Computed values

PBEsol predicts that ZrTaC2 (Pmmm) has a cell volume V of 48.86 Å³ and a number of formula units Z of 1.
r2SCAN gives Al4AsN3 (P-43m) a cell volume V (Z = 1) of 103.9 Å³ and a volume per atom of 12.99 Å³.
r2SCAN gives Ni7Co (R-3m) a cell volume V (hexagonal axes, 24 atoms) of 255.7 Å³ and a volume per atom of 10.66 Å³.
HSE06 gives ScTi4Ni4CuGe5 (R3m) a cell volume V (hexagonal axes) of 682.6 Å³ and a number of atoms in the cell of 45.
r2SCAN predicts that V2H2O (C2/m) has a cell volume V of 96.30 Å³ and a number of atoms in the cell of 10.
PBEsol gives Dy2CN2O2 (P-3m1) a cell volume V of 95.74 Å³ and a number of formula units Z of 1.
PET-OMAD-S (machine-learned potential) predicts that SbInTe3 (P21/m) has a cell volume V of 312.6 Å³ and a number of formula units Z of 2.
PBEsol gives Ag2CdGeTe2Se2 (C2) a cell volume V (16 atoms) of 452.4 Å³ and a volume per atom of 28.27 Å³.
PBE gives rutile titanium(IV) oxide (P42/mnm) a cell volume V of 64.00 Å³, a number of atoms in the cell of 6 and a volume per atom of 10.67 Å³.
r2SCAN predicts that CaInGa6 (Pmm2) has a cell volume V of 164.8 Å³ and a number of atoms in the cell of 8.
r2SCAN+rVV10 predicts that Cu3InAlBi3 (P1) has a cell volume V of 1798 Å³, a number of formula units Z of 10 and a volume per atom of 22.48 Å³.
PET-OMat-S (machine-learned potential) gives Sr2PdGa3 (P-6m2) a cell volume V of 154.6 Å³ and a number of atoms in the cell of 6.
PET-OMat-S (machine-learned potential) predicts that Nb2VRe (P2/m) has a cell volume V (Z = 1) of 64.64 Å³ and a volume per atom of 16.16 Å³.
r2SCAN gives Co5SiB2 (I4/mcm) a cell volume V (Z = 4) of 295.4 Å³.
PBEsol predicts that chromium monoboride (CrB) (Cmcm) has a cell volume V of 65.07 Å³, a number of atoms in the cell of 8 and a volume per atom of 8.133 Å³.
r2SCAN gives RhBeAl (P4/nmm) a cell volume V of 71.94 Å³, a number of atoms in the cell of 6 and a volume per atom of 11.99 Å³.
r2SCAN+rVV10 gives BaPt(PO4)2 (C2/m) a cell volume V of 318.0 Å³, a number of atoms in the cell of 24 and a volume per atom of 13.25 Å³.
r2SCAN predicts that FeTa2O7 (Cm) has a cell volume V of 513.6 Å³ and a number of formula units Z of 4.
rev-vdW-DF2 gives GeZnSSe (P-6m2) a cell volume V (8 atoms) of 210.4 Å³.
r2SCAN+rVV10 gives Er4GeTe3 (Cmmm) a cell volume V (Z = 2) of 433.6 Å³.
r2SCAN predicts that Re3Pd (P63/mmc) has a cell volume V of 116.5 Å³ and a number of formula units Z of 2.
HISS predicts that Cu2Al (Cmmm) (remark: doubtful: it relaxed to a cell whose proportions differ from the given one's by over 8%) has a cell volume V of 151.4 Å³ and a number of atoms in the cell of 12.
r2SCAN gives Ti8MnSi2 (Immm) a cell volume V (22 atoms) of 341.7 Å³.
r2SCAN+U predicts that CrB2O4 (C2/c) has a cell volume V (28 atoms) of 233.0 Å³ and a volume per atom of 8.320 Å³.